Simulation summary

Q: What does HISS+SOC give for trigonal ordered Ga0.25Al0.75As0.25Sb0.75 (space group P3m1)?
A: The calculated smallest direct gap is 0.259 eV.

Q: What does r²SCAN with HSE06 band edges give for a N vacancy (V_N) in monoclinic lithium nitridoborate (space group P21/c) (site 4e at 0.49 0.2 0.13) (remark: further charges may be stable)?
A: The transition level above valence band (+1/0) is 3.52 eV, the transition level below conduction band (+1/0) is 1.19 eV, the transition level above valence band (0/-1) is 4.23 eV, the transition level below conduction band (0/-1) is 0.47 eV, the transition level above valence band (-1/-2) is 4.69 eV and the transition level below conduction band (-1/-2) is 0.01 eV.

Q: What does DFT-r2SCAN give for Zr0.41Hf0.33La0.26O1.503N0.245 glass (remark: a learned potential made the glass)?
A: The static dielectric constant is 24.768.

Task: estimate the DFT-r2SCAN result for orthorhombic Y3SiSe2 (space group Immm) (remark: metallic, and in good metals electrons carry most of the heat).
Answer: electronic thermal conductivity by Wiedemann Franz at 300 K 38 W/(m K), bulk over shear modulus 1.49, longitudinal sound speed 5.32 km/s, transverse sound speed 3.17 km/s, mean sound speed 3.51 km/s, Debye temperature 360 K and minimum lattice thermal conductivity 0.77 W/(m K)